Simulation summary

[vdW-DF-cx] NbNaSe2 (space group No. 194): unit cell volume (Z = 2) = 163.7 Å³
[HSE] Ga3AlAs3Bi (space group No. 160): unit cell volume (hexagonal axes) = 600.5 Å³, number of formula units Z = 3
[r²SCAN+D3(BJ)-ATM] Ba2ScLiO4 (space group P4/mmm): unit cell volume (Z = 1) = 134.6 Å³, volume per atom = 16.83 Å³
[r²SCAN+rVV10] HgAg2SiTe3Se (space group No. 8): unit cell volume (Z = 2) = 468.6 Å³
[revPBE] barite-type strontium sulfate: unit cell volume (Z = 4) = 337.0 Å³
[MACE-MPA-0+D3(BJ) (machine-learned potential)] NaLaZr2O6 (space group Fm-3m): unit cell volume (40 atoms) = 565.7 Å³
[r²SCAN] Gd2Co7-type Fe7Th2: unit cell volume (hexagonal axes, Z = 6) = 863.5 Å³
[r²SCAN] CaNi2Cu2Si (space group Cmmm): unit cell volume = 169.7 Å³, number of formula units Z = 2
[MACE-MPA-0 (machine-learned potential)] Cs5CuO2Te (space group P4/mmm): unit cell volume (9 atoms) = 349.2 Å³
[r²SCAN] IrBa2H5 (space group No. 107): unit cell volume = 262.1 Å³, number of atoms in the cell = 16
[r²SCAN] cubic SbK3: unit cell volume (16 atoms) = 605.2 Å³
[GGA-PBEsol] TlNa2PTe4 (space group No. 121) (remark: doubtful: it relaxed to a cell whose proportions differ from the given one's by over 8%): unit cell volume = 524.2 Å³, number of formula units Z = 2
[PET-OMAD-S (machine-learned potential)] BiS3 (space group No. 160): unit cell volume (hexagonal axes) = 300.4 Å³, number of atoms in the cell = 12
[r²SCAN+rVV10] MoTiS3Se (space group No. 160): unit cell volume (hexagonal axes) = 345.4 Å³, number of atoms in the cell = 18
[SCAN] B2 RuTi (space group No. 221): unit cell volume = 28.74 Å³, number of formula units Z = 1, volume per atom = 14.37 Å³
[DFT-LDA] Zr2ScN (space group No. 65): unit cell volume (8 atoms) = 137.7 Å³